Simulation summary

compound  symmetry  method  remark  magnetic moment per formula unit [μB]
Li3MgTaO5  P-1  r2SCAN  -  0.00
MgSnF6  R-3  rev-vdW-DF2  -  0.00
Mn2FeSi  F-43m  LDA  not the ground state; doubtful  2.02
Ca₅Ni₂Sb  I4/mcm, tetragonal  r2SCAN  -  0.00